Task: estimate the DFT-LDA result for Pd2Ge (space group P6_3/mmc, hexagonal).
Answer: volume of the unit cell 85.80 Å³, number of atoms in the cell 6 and volume per atom 14.30 Å³

Task: estimate the DFT (r2SCAN) result for La2Y2Si3 (space group P-6m2).
Answer: volume of the conventional unit cell 221.8 Å³ and number of formula units Z 1

Task: estimate the PET-OMat-S (machine-learned potential) result for Ta3NbCo8 (space group R3m, rhombohedral).
Answer: cell volume (hexagonal axes) 454.8 Å³, number of formula units Z 3 and volume per atom 12.63 Å³

Task: estimate the DFT (PBE) result for Fe3Co2Ni (space group P4/mmm).
Answer: unit cell volume 68.99 Å³ and number of atoms in the cell 6